Calculated properties

Within r2SCAN+U, barium monoferrite in P2_1 is found to have a unit cell volume of 455.3 Å³ and a number of atoms in the cell of 28.
Within AM05, cubic PbTiO3 in Pm-3m is found to have a conventional cell volume (5 atoms) of 60.13 Å³ and a volume per atom of 12.03 Å³.
Within r2SCAN+D4, PBr4Cl in P-43m is found to have a unit cell volume of 204.3 Å³ and a number of formula units Z of 1.
Within r2SCAN+rVV10, CeCs4O4 in C2/m is found to have a conventional cell volume of 435.1 Å³ and a number of atoms in the cell of 18.
Al2NiCo in Pmmm was studied in MEAM (force field), where its unit cell volume equals 47.36 Å³, its number of formula units Z equals 1 and its volume per atom equals 11.84 Å³.
Fe2ZnS4 in Ama2 was studied in DFT-HSE06, where its unit-cell volume equals 603.1 Å³ and its number of atoms in the cell equals 28.
Within DFT-r2SCAN, Zn6S5 in I-4m2 is found to have a volume of the conventional unit cell of 460.0 Å³, a number of formula units Z of 2 and a volume per atom of 20.91 Å³.
weberite-type NbSm3O7 in Cmcm was studied in DFT-r2SCAN, where its cell volume V (Z = 4) equals 608.5 Å³ and its volume per atom equals 13.83 Å³.